{"formula": "Na2ZnSn2S6", "sg": "Fdd2, no. 43", "xc": "HSE06", "computed band gap [eV]": 2.83, "measured": "band gap = 2.71 eV (orthorhombic)"}
{"formula": "Sr2CuSb", "sg": "Fm-3m, no. 225", "case": "cell parameters taken from Sr2AuSb", "xc": "HSE06", "computed band gap [eV]": 0.49}
{"formula": "Ti2Ru3Al", "sg": "P4/mmm, no. 123", "case": "99Ru Mössbauer spectrum", "xc": "r2SCAN", "average isomer shift relative to Ru metal [mm/s]": -0.12}
{"formula": "Cu3Au-type Ni3Sn", "case": "(111) surface plane, Ni3Sn-terminated, with Ni3Sn beneath", "xc": "r2SCAN", "WF [eV]": 4.74}
{"formula": "Ca3VI8", "sg": "R-3m", "xc": "r²SCAN+U+rVV10", "convex hull distance ΔE_hull [meV atom⁻¹]": 18, "density [g cm⁻³]": 4.26, "ΔH_f (incl. SOC) [eV per atom]": -1.543}
{"formula": "K2HgSiSe4", "sg": "I-42m, no. 121", "case": "-1.2% [001] uniaxial strain", "xc": "PBEsol", "lowest zone-center optical phonon frequency (negative if imaginary) [1/cm]": 35.94, "average ε_∞": 6.014, "mean long-wavelength refractive index": 2.452, "refractive index difference n_e − n_o": 0.475}
{"formula": "cubic Ag (100)/orthorhombic Ba2In2O5 (100) interface", "xc": "r²SCAN+rVV10 with HSE06 band edges", "remark": "this method failed a lab check: a barrier's change between two metals on one substrate", "Schottky barrier to the conduction band [eV]": 1.18, "Schottky barrier to the valence band [eV]": 1.00}
{"formula": "CaGaI3", "sg": "C2/m", "case": "(110) surface, 12.9 Å film", "xc": "HSE06", "E_vac − E_VBM [eV]": 6.36}
{"formula": "CaBe2Ge2-type SmNi2As2", "xc": "r2SCAN", "C11 [GPa]": 197, "C12 [GPa]": 91.6, "C13 [GPa]": 102, "C33 [GPa]": 208, "C44 [GPa]": 66.8, "C66 [GPa]": 45.4}
{"formula": "VNiSi", "sg": "Pnma", "case": "+1.2% uniaxial strain along [001]", "xc": "MACE-MPA-0 (machine-learned potential)", "volume per atom [Å^3/atom]": 12.2}
{"formula": "Cd4SSe3", "sg": "Pm, no. 6", "case": "under biaxial strain of -0.8% in the (001) plane", "xc": "HSE06", "lowest zone-center optical phonon frequency (negative if imaginary) [1/cm]": 36.30}
{"formula": "Mo5GeSi4", "sg": "P4/mmm, no. 123", "xc": "PET-MAD-S 1.6 (machine-learned potential)", "Voigt–Reuss–Hill shear modulus [GPa]": 65.80, "modulus of elasticity (Hill average) [GPa]": 177.9, "elastic modulus C11 [GPa]": 253.6, "elastic modulus C12 [GPa]": 144.9, "elastic modulus C13 [GPa]": 194.8, "elastic modulus C33 [GPa]": 237.0}
{"formula": "Y2MnC2", "sg": "C2/m, no. 12", "xc": "r2SCAN", "C44 [GPa]": 52.6, "C55 [GPa]": 67.6, "C66 [GPa]": 61.4, "C15 [GPa]": 5.3, "C25 [GPa]": -9.7, "C35 [GPa]": 21.9}
{"formula": "C6H8CdClO3P", "sg": "C2/c, no. 15", "xc": "r²SCAN+rVV10", "convex hull distance ΔE_hull [meV atom⁻¹]": 132, "cohesion energy [eV per atom]": 4.59, "density [g cm⁻³]": 2.39}
{"formula": "BaCu2Ga3", "sg": "P6/mmm, no. 191", "xc": "r2SCAN", "optical reflectivity R at 450 nm [%]": 52, "optical reflectivity R at 550 nm [%]": 65, "optical reflectivity R at 633 nm [%]": 69, "optical reflectivity R at 650 nm [%]": 70}
{"formula": "Ti2FeRh5", "sg": "Pbam, no. 55", "xc": "r2SCAN", "number of 3d electrons per titanium atom in filled states": 2.7, "E_F-referenced center of mass of the occupied Ti 3d partial DOS [eV]": -2.65, "number of 3d electrons per iron atom in filled states": 6.4, "E_F-referenced center of mass of the occupied Fe 3d partial DOS [eV]": -3.77, "number of 4d electrons per rhodium atom in filled states": 8.3, "E_F-referenced center of mass of the occupied Rh 4d partial DOS [eV]": -2.94}